Simulation summary

crystal & symmetry & theory & highest polar longitudinal optical phonon frequency [cm^-1] \\
\hline
K$_{2}$Ni$_{3}$S$_{4}$ & Fddd, No. 70 & DFT-r2SCAN & 367 \\
Ba5Ti2N6 & P-1 & DFT-r2SCAN & 765 \\
NaNdS$_{2}$ & R$\bar{3}$m, No. 166 & DFT-r2SCAN & 305 \\
Ca(SCN)$_{2}$·4H$_{2}$O & P3$_{2}$21, No. 154 & r2SCAN and r2SCAN+rVV10 & 3633 \\
Zn$_{2}$SnGeP$_{4}$ & I$\bar{4}$, No. 82 & DFT-r2SCAN & 381 \\
SrTa$_{4}$O$_{11}$ & P6$_{3}$22, No. 182 & DFT-r2SCAN & 894 \\
Ca$_{2}$Al$_{2}$SiO$_{7}$ & P2$_{1}$, No. 4 & DFT-r2SCAN & 1061 \\
BaSrMnS$_{3}$ & Pnma, No. 62 & r2SCAN+rVV10 and HSE06 & 346 \\
Zn3(BO3)(PO4) & Cm & DFT-r2SCAN & 1329 \\
Ba$_{3}$Cr$_{2}$MoO$_{9}$ & P6$_{3}$/mmc, No. 194 & r2SCAN+U and HSE06 & 724 \\
Ho$_{2}$ZrS$_{5}$ & Pnma, No. 62 & DFT-r2SCAN & 367 \\
Ba$_{2}$LuInSe$_{5}$ & Cmc2$_{1}$, No. 36 & r2SCAN and r2SCAN+rVV10 & 252 \\
CHKN$_{4}$O & P2$_{1}$/c, No. 14 & r2SCAN and r2SCAN+rVV10 & 2928 \\
HgZnS$_{2}$ & Pna2$_{1}$, No. 33 & DFT-r2SCAN & 329 \\
BaMn(CO$_{3}$)F$_{2}$ & P6$_{3}$/m, No. 176 & r2SCAN+U and HSE06 & 1543 \\
Rb$_{2}$HfF$_{6}$ & P$\bar{3}$m1, No. 164 & DFT-r2SCAN & 546 \\
K$_{2}$SnO$_{2}$ & P2$_{1}$2$_{1}$2$_{1}$, No. 19 & DFT-r2SCAN & 624 \\
trigonal SbI$_{3}$ & - & r2SCAN and r2SCAN+rVV10 & 180 \\
ZnBe$_{3}$Te$_{4}$ & P$\bar{4}$3m, No. 215 & DFT-r2SCAN & 498 \\
Sr4Bi6O19 & I23 & DFT-r2SCAN & 653 \\
BaCeO3 & Imma & DFT-r2SCAN & 598 \\
Hg2PO3F & Ibam & DFT-r2SCAN & 1171 \\
Ag$_{2}$PtF$_{8}$ & C2/m, No. 12 & r2SCAN and HSE06 & 613 \\
MgCdSe2 & Cm & r2SCAN and r2SCAN+rVV10 & 320 \\
P$_{2}$Te$_{4}$O$_{13}$ & P2$_{1}$/c, No. 14 & r2SCAN and r2SCAN+rVV10 & 1192 \\
CdGa4As4S & R3m & DFT-r2SCAN & 369 \\
Gd6WO12 & R-3 & PBEsol+U & 655 \\
Sr$_{2}$Co(SeO$_{3}$)$_{3}$ & P$\bar{1}$, No. 2 & r2SCAN+U and HSE06 & 849 \\
Lu$_{2}$WO$_{6}$ & P2$_{1}$2$_{1}$2$_{1}$, No. 19 & DFT-r2SCAN & 853 \\
BaAu$_{2}$SnSeS$_{3}$ & P1, No. 1 & r2SCAN and r2SCAN+rVV10 & 348 \\
CdZnSe$_{2}$ & I$\bar{4}$2d, No. 122 & r2SCAN and r2SCAN+rVV10 & 240 \\
Cu$_{2}$HfTe$_{2}$S & C2/m, No. 12 & DFT-r2SCAN & 307 \\